Crystal  Space group  Method  ΘD (elastic) [K]
Hf2NiSi2  Immm  HSE06 hybrid DFT  445.8
In3Sc6Cd2Mg  No. 12  PET-MAD-S 1.6 (machine-learned potential)  290.7